{"compound": "ordered Cs0.5Na0.5Cl(11-20) surface", "space_group": "R-3m", "system": "film thickness 8.9 Å", "method": "DFT (PBE)", "theoretical direct gap Eg,dir [eV]": 4.435}
{"compound": "ScTi2Co4Sn", "space_group": "I4/mmm", "method": "DFT (r2SCAN)", "density [g/cm^3]": 7.22, "cohesion energy [eV atom⁻¹]": 4.86, "DOS at the Fermi level [per eV per atom]": 0.335}
{"compound": "Li2RaBaH6", "space_group": "Fm-3m", "method": "hybrid DFT (HSE06)", "theoretical band gap Eg [eV]": 3.33}
{"compound": "Ca3GeP", "space_group": "Pm-3m", "method": "DFT (r2SCAN)", "Voigt-Reuss-Hill Poisson ratio ν_VRH": 0.240, "longitudinal wave velocity of the polycrystalline aggregate [km s⁻¹]": 5.418, "transverse sound velocity vt of the polycrystalline aggregate [km s⁻¹]": 3.167, "Debye temperature derived from elastic moduli [K]": 333.1}
{"compound": "Zr6RuBi2", "space_group": "P-62m", "method": "DFT (PBEsol)", "e-ph-limited resistivity at 300 K, minimised over current direction [μΩ cm]": 63.12, "ratio of the largest to the smallest principal resistivity": 3.65, "Ziman resistivity ρe-ph at T = 77 K [μΩ cm]": 24.03, "phonon-limited (1/ρ)(dρ/dT) at T = 300 K [% per K]": 0.35, "Drude relaxation time at 300 K [fs]": 4.5, "DFT-PBEsol intraband plasma frequency [eV]": 2.98}
{"compound": "V7S8", "space_group": "P-3m1", "system": "spin-paired calculation", "method": "DFT (PBE)", "density [g/cm^3]": 4.82, "cohesion energy [eV atom⁻¹]": 5.06, "DOS at the Fermi level [per eV per atom]": 0.90, "observed": "V7S8 (eliopoulosite, P3221): density = 4.545 g/cm³ (single crystal, from X-ray cell and empirical formula with minor Ni, Fe, Co, Mo, X-ray density)"}
{"compound": "wurtzite BeO", "space_group": "P63mc", "system": "at 5 GPa", "method": "PBEsol on HSE06 bands+SOC", "directionally averaged electron mobility at 300 K [cm²/(V s)]": 425.0, "μn (⊥ c, T = 300 K) [cm²/(V s)]": 432.3, "c-axis component of the electron mobility tensor at 300 K [cm²/(V s)]": 410.5}
{"compound": "α-rhombohedral B", "system": "(10-10) in-plane biaxial strain of -0.8%", "method": "DFT (LDA)", "CBM effective mass [m_e]": 2.04, "observed": "unstrained B (β-rhombohedral, R-3m): electron mass = 4.5 m_e"}